Calculated properties

[DD-RSH-CAM] spinel Y2ZnSe4, H interstitial (remark: further charges may be stable): transition level above valence band (+1/-1) = 1.34 eV, transition level below conduction band (+1/-1) = 0.09 eV
[r²SCAN with HSE06 band edges] cadmium beryllium sulfide CdBeS2 [I-42d, #122], S self-interstitial: transition level above valence band (+2/+1) = 0.30 eV, transition level below conduction band (+2/+1) = 3.22 eV, transition level above valence band (+1/0) = 0.74 eV, transition level below conduction band (+1/0) = 2.79 eV, transition level above valence band (0/-2) = 3.18 eV, transition level below conduction band (0/-2) = 0.34 eV
[HSE06] LaAg3P2S8 [C2/c, #15], substitutional F on the S site, site 8f at 0.14 0.25 0.31: transition level above valence band (+1/-1) = 1.53 eV, transition level below conduction band (+1/-1) = 1.51 eV
[HSE06] yttrium oxytungstate [P212121, #19], W self-interstitial (remark: further charges may be stable; From another starting structure this defect rearranged the whole cell, so a lower form exists, its energies are upper limits, and its levels may be wrong): transition level above valence band (+6/+5) = 2.24 eV, transition level below conduction band (+6/+5) = 2.75 eV, transition level above valence band (+5/+4) = 2.67 eV, transition level below conduction band (+5/+4) = 2.31 eV, transition level above valence band (+4/+2) = 2.69 eV, transition level below conduction band (+4/+2) = 2.30 eV
[DD-RSH-CAM] As2Se2S [C2/m], S on As's site, site 4i at 0.11 0 0.42: transition level above valence band (+1/0) = 0.21 eV, transition level below conduction band (+1/0) = 0.82 eV, transition level above valence band (0/-1) = 0.24 eV, transition level below conduction band (0/-1) = 0.79 eV, transition level above valence band (-1/-3) = 0.74 eV, transition level below conduction band (-1/-3) = 0.29 eV
[r²SCAN with HSE06 band edges] ordered Mg0.2Zn0.8S [P3m1, #156], substitutional F on the S site, site 1a at 0 0 0.13 (remark: further charges may be stable): transition level above valence band (+1/-1) = 2.56 eV, transition level below conduction band (+1/-1) = 0.89 eV
[HSE06] LaPS4 [I41/acd, #142], substitutional Eu on the La site, site 8b at 0 0.25 0.12: transition level above valence band (0/-1) = 1.59 eV, transition level below conduction band (0/-1) = 1.94 eV
[HSE06] Pr2(HPO3)3·H2O [P21/c], Zr on Pr's site, site 4e at 0.09 0.21 0.46 (remark: 4f levels left out): transition level above valence band (+1/0) = 4.95 eV, transition level below conduction band (+1/0) = 2.48 eV, transition level above valence band (0/-1) = 6.57 eV, transition level below conduction band (0/-1) = 0.86 eV
[r²SCAN+rVV10 with HSE06 band edges] gallium antimonide, Sb monovacancy (remark: further charges may be stable): transition level above valence band (+1/-1) = 0.26 eV, transition level below conduction band (+1/-1) = 0.61 eV, transition level above valence band (-1/-2) = 0.66 eV, transition level below conduction band (-1/-2) = 0.21 eV, transition level above valence band (-2/-3) = 0.74 eV, transition level below conduction band (-2/-3) = 0.14 eV
[r²SCAN with HSE06 band edges] strontium peroxide [C2/c, #15], Sr monovacancy (remark: further charges may be stable): transition level above valence band (0/-1) = 1.23 eV, transition level below conduction band (0/-1) = 3.95 eV, transition level above valence band (-1/-2) = 1.54 eV, transition level below conduction band (-1/-2) = 3.63 eV
[r²SCAN with HSE06 band edges] barytocalcite Ba0.5Ca0.5CO3, Ca self-interstitial (remark: further charges may be stable): transition level above valence band (+2/+1) = 3.53 eV, transition level below conduction band (+2/+1) = 3.19 eV, transition level above valence band (+1/0) = 4.08 eV, transition level below conduction band (+1/0) = 2.64 eV
[HSE06] aluminum antimonide, substitutional O on the Sb site (remark: further charges may be stable): transition level above valence band (+1/-1) = 0.81 eV, transition level below conduction band (+1/-1) = 0.96 eV
[DD-RSH-CAM] sodium metathioborate [R-3c, #167], S monovacancy, site 18e at 0.24 0 0.25 (remark: further charges may be stable): transition level above valence band (+2/+1) = 0.83 eV, transition level below conduction band (+2/+1) = 3.81 eV, transition level above valence band (+1/0) = 2.47 eV, transition level below conduction band (+1/0) = 2.17 eV, transition level above valence band (0/-1) = 3.94 eV, transition level below conduction band (0/-1) = 0.71 eV
[DD-RSH-CAM] yttrium carbodiimide [R-3c, #167], substitutional Hf on the Y site (remark: further charges may be stable): transition level above valence band (+1/-1) = 5.29 eV, transition level below conduction band (+1/-1) = 1.46 eV, transition level above valence band (-1/-3) = 6.13 eV, transition level below conduction band (-1/-3) = 0.62 eV
[HSE06] Ag3PSe4 [Pmn21, #31], substitutional Sr on the Ag site: transition level above valence band (+1/-1) = 1.23 eV, transition level below conduction band (+1/-1) = 0.17 eV
[HSE06] strontium hydroxide [Pnma, #62], Sr monovacancy: transition level above valence band (+3/+2) = 0.63 eV, transition level below conduction band (+3/+2) = 5.29 eV, transition level above valence band (+2/+1) = 0.70 eV, transition level below conduction band (+2/+1) = 5.22 eV, transition level above valence band (+1/0) = 2.16 eV, transition level below conduction band (+1/0) = 3.76 eV
[HSE06] ZnGaAsS [R3m, #160], substitutional F on the S site: transition level above valence band (+1/-1) = 1.22 eV, transition level below conduction band (+1/-1) = 0.70 eV
[HSE06] copper zinc aluminum selenide CuZn2AlSe4 [I-42m, #121], Cu monovacancy: transition level above valence band (0/-1) = 0.11 eV, transition level below conduction band (0/-1) = 2.13 eV
[DD-RSH-CAM] baddeleyite-type NbON [P21/c], N on O's site: transition level above valence band (0/-1) = 0.91 eV, transition level below conduction band (0/-1) = 1.91 eV
[DD-RSH-CAM] ordered ZnTe0.25Se0.75 [P-43m, #215], Te antisite on the Zn site: transition level above valence band (+2/+1) = 0.60 eV, transition level below conduction band (+2/+1) = 2.01 eV, transition level above valence band (+1/0) = 0.93 eV, transition level below conduction band (+1/0) = 1.68 eV, transition level above valence band (0/-1) = 2.05 eV, transition level below conduction band (0/-1) = 0.56 eV
[HSE06] amorphous La18.18Hf18.18O63.64 (at.%), substitutional Mg on the La site, mean over sites (remark: this method failed its lab check; a learned potential made the glass): transition level above valence band (0/-1) = 0.92 eV, transition level below conduction band (0/-1) = 4.41 eV
[r²SCAN+rVV10 with HSE06 band edges] Mg3HgSe4 [Pmn21], V on Mg's site, site 4b at 0.25 0.33 0.5: transition level above valence band (+2/+1) = 0.38 eV, transition level below conduction band (+2/+1) = 2.19 eV, transition level above valence band (+1/0) = 1.84 eV, transition level below conduction band (+1/0) = 0.72 eV
[HSE06] KLaTe2 [R-3m], La vacancy (remark: further charges may be stable): transition level above valence band (+3/+2) = 0.31 eV, transition level below conduction band (+3/+2) = 1.89 eV, transition level above valence band (+2/+1) = 0.49 eV, transition level below conduction band (+2/+1) = 1.72 eV, transition level above valence band (+1/-1) = 1.07 eV, transition level below conduction band (+1/-1) = 1.13 eV
[HSE06] half-Heusler LaPdBi, substitutional Te on the Bi site (remark: further charges may be stable): transition level above valence band (+1/0) = 0.46 eV, transition level below conduction band (+1/0) = 0.01 eV